We ran HSE06 on CaO4S (space group I4_1/amd) and found that its energy of formation is -2.27 eV per atom. In the lab, CaO4S (anhydrite, Cmcm) shows a formation enthalpy of -1434.5 kJ/mol, or -2.4779 eV/atom (298 K). We ran PET-OMat-S (machine-learned potential) on Ag2Ga3 (space group P-3m1) (remark: without LO-TO splitting) and found that its top optical phonon is 165 cm⁻¹.